Computed values

compound; space group; theory; electronic density of states N(E_F) with SO coupling [per eV per atom]
La2GdSb3; P-3m1; r²SCAN+rVV10; 0.11